Calculated properties

## MnFeNi4Rh2 [P4mm]
r2SCAN results
volume: 12 Å³/atom